Simulation summary

## ZnNi<sub>4</sub>O<sub>8</sub> [R-3m, No. 166]
HSE06 results
total spin moment: 0.00 μB per formula unit

## Cs3BaTc2O8 [P-3m1]
r2SCAN results
total spin moment: 3.00 μB per formula unit